Simulation summary

[DFT-HSE06] Ti₆HfNb₂In₃ intermetallic (Cmmm, #65): cell volume V = 448.2 Å³, number of formula units Z = 2
[DFT-r2SCAN] CaAl5P3 (Pm): cell volume V = 386.3 Å³, number of atoms in the cell = 18
[DFT-r2SCAN] CaYCu₂Sn₂ intermetallic (P3̄m1, #164): cell volume V = 134.9 Å³, number of formula units Z = 1, volume per atom = 22.49 Å³
[DFT-r2SCAN] Li₂GeIrO₆ (P2/c, #13): cell volume V = 199.8 Å³, number of formula units Z = 2
[DFT-PBEsol] Ti₂Al₅Ag intermetallic (Amm2, #38): cell volume V (16 atoms) = 250.2 Å³
[optB88-vdW] Pd₃Zn intermetallic (I4/mmm, #139): cell volume V (8 atoms) = 119.8 Å³
[r2SCAN+rVV10] scandium titanium antimonide (ScTi₃Sb₄) (R3̄m, #166): cell volume V (hexagonal axes) = 1630 Å³, number of atoms in the cell = 72
[PET-OMAD-S (machine-learned potential)] cubic perovskite KTaO₃: cell volume V = 63.29 Å³, number of atoms in the cell = 5
[DFT-r2SCAN] Sc₂IrPd intermetallic (P4/mmm, #123): cell volume V = 68.80 Å³, number of atoms in the cell = 4
[MACE-MPA-0 (machine-learned potential)] orthorhombic CsMnO4 (Pnma) (remark: doubtful: it relaxed to a cell whose proportions differ from the given one's by over 8%): cell volume V (24 atoms) = 497.1 Å³, volume per atom = 20.71 Å³
[RPBE] rhombohedral CsGeI₃ (remark: it relaxed far from the starting structure): cell volume V (hexagonal axes, Z = 3) = 910.3 Å³, volume per atom = 60.69 Å³
[DFT-r2SCAN] V₂Mn₅Co₂Ga₃ intermetallic (I4̄m2, #119): cell volume V (Z = 2) = 309.1 Å³
[rigid-ion Morse (force field)] Si2GeO6 (C2): cell volume V (Z = 2) = 247.3 Å³
[r2SCAN+rVV10] barium bismuth aluminum sulfide (BaBiAlS₄) (P2₁/c, #14): cell volume V = 736.7 Å³, number of formula units Z = 4
[DFT-r2SCAN] Li2Lu2Cu2P3 (R-3m): cell volume V (hexagonal axes) = 444.4 Å³, number of atoms in the cell = 27
[DFT-HSE06] RbHSe (P21/m): cell volume V (6 atoms) = 181.2 Å³, volume per atom = 30.20 Å³
[DFT-r2SCAN] AcCu₂Al intermetallic (R3̄m, #166): cell volume V (hexagonal axes) = 254.0 Å³, number of formula units Z = 3
[r2SCAN+U] manganese zirconium tungsten oxide (Mn₂ZrWO₈) (Cmmm, #65): cell volume V (Z = 2) = 277.2 Å³
[DFT-r2SCAN] yttrium platinum germanide (YPt₃Ge) (P4mm, #99): cell volume V = 93.90 Å³, number of formula units Z = 1
[MS1] TiRuRhTl intermetallic (F4̄3m, #216): cell volume V (Z = 4) = 252.0 Å³
[DFT-r2SCAN] KBaAsO4 (Pnma): cell volume V (28 atoms) = 472.6 Å³
[r2SCAN+rVV10] KGaSnS4 (P-1): cell volume V (28 atoms) = 755.7 Å³
[SevenNet-0 (machine-learned potential)] RuNiCu (P3m1): cell volume V (3 atoms) = 36.94 Å³, volume per atom = 12.31 Å³
[SevenNet-0 (machine-learned potential)] TiCu₅Au₄ intermetallic (C2/m, #12): cell volume V = 297.9 Å³, number of formula units Z = 2